First-principles data

formula  space group  theory  result
orthorhombic Y3Sc2GaN6  #25  HSE06  unit cell volume 152.2 Å³; number of atoms in the cell 12
ZnTl2Cl2  I4/mmm  OFR2  unit cell volume 341.7 Å³; number of formula units Z 2
orthorhombic CsFe2Se3  #63  r2SCAN+rVV10  unit cell volume 659.3 Å³; number of formula units Z 4
SiGe  P-3m1  MACE-MPA-0 (machine-learned potential)  unit cell volume (4 atoms) 87.59 Å³
hexagonal lanthanum(III) fluoride (LaF3)  #194  rev-vdW-DF2  unit cell volume (Z = 2) 110.0 Å³
WPt  P-1  r2SCAN  unit cell volume 61.50 Å³; number of formula units Z 2
orthorhombic tripotassium orthovanadate (K3VO4)  #31  PBE  unit cell volume (16 atoms) 333.9 Å³
rock-salt SnSe  Fm-3m  AM05  unit cell volume (Z = 4) 210.9 Å³